distorted rutile chromium(II) fluoride; PBE; ρ 3.57 g/cm3; cohesive energy of the solid 4.36 eV per atom; vs experiment: density = 3.79 g/cm³ (298 K), cohesive energy = 4.75 eV per atom (heats of formation)
Cs<sub>5</sub>Sr<sub>2</sub>Sb<sub>3</sub> (space group I4/mmm, no. 139); PBE; ρ 4.00 g/cm3; energy above the convex hull of competing phases 50 meV per atom; cohesive energy of the solid 2.07 eV per atom
PbZrO3 (space group R3c); at 0 K, r²SCAN; max. clamped EO coefficient r<sub>ij</sub> 14.13 pm/V; max. n³r^S 175.5 pm/V; n³r^S/ε in the optimum orientation (ε ∥ applied field) 4.71 pm/V
TiMnRh2 (space group Fm-3m); r2SCAN; ρ 8.94 g/cm3; energy above the convex hull of competing phases -44 meV per atom; cohesive energy of the solid 5.46 eV per atom; DOS at the Fermi level 0.29 per eV per atom
CoPS (cobalt phosphosulfide) (space group Pca2<sub>1</sub>, no. 29); r2SCAN; net spin moment 0.00 μ_B/atom
diamond (carbon), +1.6% biaxial strain in the (001) plane, other dimensions held; SCC-DFTB (tight binding); calculated lowest direct bandgap 6.350 eV; vs experiment: unstrained C (diamond, Fd-3m): smallest direct gap = 7.3 eV (Γ25'v to Γ15c)
SnGeSeTe (space group Pmc21), -1% biaxial strain in the (100) plane; r²SCAN+rVV10; volume 27.5 Å³/atom
LiCr<sub>2</sub>O<sub>4</sub> (space group P2<sub>1</sub>/c, no. 14); PBE+U; volume 9.8 Å³/atom